First-principles data

According to r2SCAN+rVV10, LiCl₃·2H₂O [No. 10] has a frequency of the lowest Γ-point optical mode of -75 1/cm and a highest phonon frequency at Γ with the non-analytical term correction of 3728 1/cm.
According to r2SCAN+rVV10, InTeI [No. 14] has a frequency of the lowest Γ-point optical mode of 25 1/cm and a highest phonon frequency at Γ with the non-analytical term correction of 199 1/cm.